the rubidium neptunium oxide Rb2NpO5 (space group P4/mmm, #123) was studied in r2SCAN, where its E_hull equals 153 meV/atom, its E_coh equals 4.73 eV/atom, its DOS at the Fermi level equals 0.40 per eV per atom, its Sommerfeld constant without mass enhancement equals 7.52 mJ/(mol K²), its D_calc equals 4.73 g cm⁻³ and its E_form (SOC) equals -2.302 eV/atom.
Within r²SCAN+rVV10, the rubidium neptunium plutonium selenide Rb2Np2PuSe6 (space group C2/m, #12) is found to have an E_hull of 7 meV/atom, an E_coh of 4.61 eV/atom, a DOS at the Fermi level of 0.25 per eV per atom, a Sommerfeld constant without mass enhancement of 6.6 mJ/(mol K²) and a D_calc of 6.09 g cm⁻³.
the cobalt boride Co2B (space group I4/mcm, #140) (at 8 GPa) was studied in PBEsol+DMFT, where its electronic specific heat coefficient C_el/T equals 31.20 mJ/(mol K²). Experimentally, Co2B (I4/mcm) at ambient pressure has a Sommerfeld coefficient of 13.401 mJ/(mol K²).
Ca2(C2O4)Cl2·2H2O (space group C2/m, #12) was studied in r2SCAN, where its entropy of lattice vibrations at 50 K equals 16 J/(mol K), its entropy of lattice vibrations at 100 K equals 69 J/(mol K), its entropy of lattice vibrations at 200 K equals 179 J/(mol K), its entropy of lattice vibrations at 298 K equals 269 J/(mol K), its entropy of lattice vibrations at 600 K equals 464 J/(mol K) and its entropy of lattice vibrations at 1000 K equals 630 J/(mol K).
Within r²SCAN+U, quasi-harmonic to first order, at constant pressure, with the electrons' part, if any, the manganese titanium oxide MnTiO4 (space group Cmmm, #65) is found to have a r2SCAN+U isobaric heat capacity at 300 K of 108.6 J/(mol K).
perovskite Sc3AlN was studied in r²SCAN, harmonic, where its high-to-low edge ratio of the lowest-lying vibrational band gap at the r2SCAN level (1 if no gap opens) equals 1.24, its r2SCAN ZPE equals 51.8 meV/atom and its r²SCAN-calculated S_vib at 298 K equals 109.5 J/(mol K).
Y3MgZn (space group Cmcm) was studied in r2SCAN, where its E_hull equals 54 meV/atom, its E_coh equals 3.26 eV/atom, its DOS at the Fermi level equals 0.96 per eV per atom, its Sommerfeld constant without mass enhancement equals 11.35 mJ/(mol K²) and its D_calc equals 4.42 g cm⁻³.
the titanium nitride TiN was studied in r2SCAN, where its entropy of lattice vibrations at 50 K equals 0.4 J/(mol K), its entropy of lattice vibrations at 100 K equals 4.4 J/(mol K), its entropy of lattice vibrations at 200 K equals 17.4 J/(mol K), its entropy of lattice vibrations at 298 K equals 30.4 J/(mol K), its entropy of lattice vibrations at 600 K equals 59.8 J/(mol K) and its entropy of lattice vibrations at 1000 K equals 83.8 J/(mol K). As measured, it has a standard entropy of 30.3 J/(mol K) (B1, 298.15 K).